Au$_2$Ag (Immm) by PET-OMAD-S (machine-learned potential) (remark: without LO-TO splitting) -> highest zone-center phonon frequency 134 cm-1
SrIrPdGa$_2$ (P4/nmm) by DFT (r2SCAN) -> states at the Fermi level 0.41 per eV per atom